r2SCAN meta-GGA gives ZrPd₆Zn₅ [Cmmm, orthorhombic] an average Bader volume per Zr atom of 12.5 Å³, an average Bader volume per Pd atom of 17.4 Å³ and an average Bader volume per Zn atom of 11.9 Å³. r2SCAN+rVV10 predicts that C10H12Cl2N4O2Zn [P-1] has an average Bader volume per Zn atom of 11.6 Å³, an average Bader volume per C atom of 9.4 Å³, an average Bader volume per O atom of 15.1 Å³, an average Bader volume per N atom of 15.1 Å³, an average Bader volume per H atom of 5.2 Å³ and an average Bader volume per Cl atom of 31.8 Å³. r2SCAN+U+rVV10 predicts that Na₅CrCl₈ [Cmmm, orthorhombic] has an average Bader volume per Na atom of 9.0 Å³, an average Bader volume per Cr atom of 9.2 Å³ and an average Bader volume per Cl atom of 33.5 Å³. r2SCAN meta-GGA gives CaY2Pd9 [P4/mmm] an average Bader volume per Ca atom of 11.5 Å³, an average Bader volume per Y atom of 13.1 Å³ and an average Bader volume per Pd atom of 18.7 Å³. r2SCAN meta-GGA gives Zr₄GaGe₃ [Pm, monoclinic] an average Bader volume per Zr atom of 15.8 Å³, an average Bader volume per Ga atom of 20.5 Å³ and an average Bader volume per Ge atom of 22.4 Å³. r2SCAN+rVV10 predicts that TlLaMgBr₆ [P3̄1c, trigonal] has an average Bader volume per Tl atom of 33.0 Å³, an average Bader volume per La atom of 21.9 Å³, an average Bader volume per Mg atom of 6.0 Å³ and an average Bader volume per Br atom of 41.5 Å³. r2SCAN+rVV10 gives Na₄La₃YTe₈ [R3̄m, rhombohedral] an average Bader volume per Na atom of 10.3 Å³, an average Bader volume per La atom of 23.4 Å³, an average Bader volume per Y atom of 16.9 Å³ and an average Bader volume per Te atom of 50.8 Å³. r2SCAN meta-GGA predicts that NaCrSe₂ [R3̄m, rhombohedral] has an average Bader volume per Na atom of 9.4 Å³, an average Bader volume per Cr atom of 10.9 Å³ and an average Bader volume per Se atom of 31.3 Å³. r2SCAN meta-GGA gives Y₁₁Ni₄Ge₆ [C2/m, monoclinic] an average Bader volume per Y atom of 17.8 Å³, an average Bader volume per Ni atom of 19.8 Å³ and an average Bader volume per Ge atom of 33.1 Å³. r2SCAN+rVV10 gives La₆As₂Te₃S [C2/m, monoclinic] an average Bader volume per La atom of 23.9 Å³, an average Bader volume per As atom of 35.1 Å³, an average Bader volume per Te atom of 42.1 Å³ and an average Bader volume per S atom of 29.8 Å³. r2SCAN meta-GGA gives La₅Ni₂Sn [I4/mcm, tetragonal] an average Bader volume per La atom of 27.2 Å³, an average Bader volume per Ni atom of 25.1 Å³ and an average Bader volume per Sn atom of 41.5 Å³. r2SCAN+rVV10 gives Hg3Tl4S2 [C2/m] an average Bader volume per Hg atom of 30.3 Å³, an average Bader volume per Tl atom of 27.9 Å³ and an average Bader volume per S atom of 26.6 Å³. r2SCAN meta-GGA predicts that Au₃Ge₂Sb₂ [C2/m, monoclinic] has an average Bader volume per Au atom of 23.6 Å³, an average Bader volume per Ge atom of 17.8 Å³ and an average Bader volume per Sb atom of 26.5 Å³. r2SCAN meta-GGA predicts that Tl₂VSe₂F [P2₁/m, monoclinic] has an average Bader volume per Tl atom of 28.2 Å³, an average Bader volume per V atom of 11.1 Å³, an average Bader volume per Se atom of 28.0 Å³ and an average Bader volume per F atom of 14.9 Å³. r2SCAN+rVV10 predicts that γ-chlorpropamide (C₁₀H₁₃ClN₂O₃S) has an average Bader volume per C atom of 9.6 Å³, an average Bader volume per H atom of 5.9 Å³, an average Bader volume per O atom of 17.6 Å³, an average Bader volume per N atom of 13.7 Å³, an average Bader volume per S atom of 5.6 Å³ and an average Bader volume per Cl atom of 31.0 Å³. r2SCAN meta-GGA gives CaIrGaAl₃ [Pmma, orthorhombic] an average Bader volume per Ca atom of 13.9 Å³, an average Bader volume per Ir atom of 37.4 Å³, an average Bader volume per Ga atom of 21.1 Å³ and an average Bader volume per Al atom of 12.7 Å³.